compound	space group	theory	mean phonon frequency (K) [cm-1]	mean phonon frequency (Sm) [cm-1]	mean phonon frequency (F) [cm-1]
SmKF4	Pnma, #62	r2SCAN	149	151	276